DFT results

| Crystal | Space group | Theory | Result |
|---|---|---|---|
| Mo2S4Te2W | P3m1, trigonal | r2SCAN+rVV10 | V_zz at the W nucleus -19.6 ×10²¹ V/m²; quadrupole asymmetry parameter for tungsten 0.00 |
| Ag6GaInSr2 | C2/m, monoclinic | r²SCAN | V_zz at the Sr nucleus 2.01 ×10²¹ V/m²; quadrupole asymmetry parameter for strontium 0.47; magnitude of the Sr quadrupole coupling constant 14.8 MHz; Sr NQR frequency ν_NQR (highest line) 2.43 MHz; V_zz at the In nucleus 11.1 ×10²¹ V/m²; quadrupole asymmetry parameter for indium 0.03 |
| BBaFeO9P2 | P-1, triclinic | r2SCAN+U | V_zz at the B nucleus -1.27 ×10²¹ V/m²; quadrupole asymmetry parameter for boron 0.49; magnitude of the B quadrupole coupling constant 1.25 MHz; B NQR frequency ν_NQR (highest line) 0.647 MHz |
| As2LaRu2 | I4/mmm, tetragonal | r²SCAN | V_zz at the La nucleus -5.55 ×10²¹ V/m²; quadrupole asymmetry parameter for lanthanum 0.00; magnitude of the La quadrupole coupling constant 27.7 MHz; La NQR frequency ν_NQR (highest line) 5.93 MHz; V_zz at the Ru nucleus 1.56 ×10²¹ V/m²; quadrupole asymmetry parameter for ruthenium 0.00 |
| Ag9La11Rh4 | Cmmm, orthorhombic | r²SCAN | V_zz at the Rh nucleus 7.55 ×10²¹ V/m²; quadrupole asymmetry parameter for rhodium 0.33 |
| Ag5Au2In | Pbam, orthorhombic | r²SCAN | V_zz at the In nucleus -1.72 ×10²¹ V/m²; quadrupole asymmetry parameter for indium 0.39; magnitude of the In quadrupole coupling constant 32.1 MHz; In NQR frequency ν_NQR (highest line) 5.28 MHz |
| Ag4As2Sr | P4_2/mnm, tetragonal | r²SCAN | V_zz at the As nucleus -16.8 ×10²¹ V/m²; quadrupole asymmetry parameter for arsenic 0.53; magnitude of the As quadrupole coupling constant 126 MHz; As NQR frequency ν_NQR (highest line) 66.1 MHz |
| matlockite ClFPb | - | r²SCAN | V_zz at the F nucleus 0.26 ×10²¹ V/m²; quadrupole asymmetry parameter for fluorine 0.00 |
| AgGa4PtY2 | Amm2, orthorhombic | r²SCAN | V_zz at the Ag nucleus 2.67 ×10²¹ V/m² |
| CuNdOTe | P4/nmm, tetragonal | r²SCAN | V_zz at the Cu nucleus -0.66 ×10²¹ V/m²; quadrupole asymmetry parameter for copper 0.00; magnitude of the Cu quadrupole coupling constant 3.50 MHz; Cu NQR frequency ν_NQR (highest line) 1.75 MHz; V_zz at the O nucleus 0.40 ×10²¹ V/m²; quadrupole asymmetry parameter for oxygen 0.00 |
| Ac2O6Os | P2_1/c, monoclinic | r²SCAN | V_zz at the Ac nucleus -21.0 ×10²¹ V/m²; quadrupole asymmetry parameter for actinium 0.30 |
| CrF8Mn2Na | Cmmm, orthorhombic | r2SCAN+U | V_zz at the Na nucleus -1.66 ×10²¹ V/m²; quadrupole asymmetry parameter for sodium 0.81; magnitude of the Na quadrupole coupling constant 4.17 MHz; Na NQR frequency ν_NQR (highest line) 2.30 MHz; V_zz at the Mn nucleus 1.97 ×10²¹ V/m²; quadrupole asymmetry parameter for manganese 0.80 |